Computed values

| formula | symmetry | functional | result |
|---|---|---|---|
| La2YO3 | P-3m1 | TM | conventional cell volume (Z = 1) 94.98 Å³ |
| Cu2HgSiSeS3 | Cm | r2SCAN+rVV10 | unit cell volume (16 atoms) 315.5 Å³ |